crystal & symmetry & method & unit cell volume [Å³] & number of atoms in the cell \\
\hline
La6Rh5 & P-31m & LDA & 276.5 & 11 \\